Computed values

r2SCAN+D3(BJ) predicts that germanium at the antimony position in S1 Sb2 Te2 in R3̄m (site fraction 1/14) has a substitution energy of 0.56 eV. DFT (r2SCAN) gives GaNbO4 in P2/c an electrons per atom (filled shells, O 2p) of 4.9 and a band centre from the valence band top (filled shells, O 2p) of -2.29 eV.